Computed values

| compound | symmetry | functional | result |
|---|---|---|---|
| MgIr4Al3 | Im-3m | r²SCAN | formation enthalpy -0.9 eV per atom |
| NiAs-type scandium monotelluride | - | PBEsol | second-order elastic constant C<sub>13</sub> 66.76 GPa; second-order elastic constant C<sub>33</sub> 109.6 GPa; second-order elastic constant C<sub>44</sub> 68.67 GPa; Drude plasma energy ħω_p averaged over directions 3.223 eV; Drude plasma frequency for light polarized in the basal plane 2.930 eV; unscreened plasma frequency along c 3.741 eV |